Task: estimate the PET-OMat-S (machine-learned potential) result for Al₃NiTi₂ (#166) (remark: without LO-TO splitting).
Answer: highest Γ-point phonon frequency 521 cm⁻¹